First-principles data

We ran r²SCAN on Sc5SbP3Se (Cm, monoclinic) and found that its cell volume V (Z = 2) is 409.6 Å³.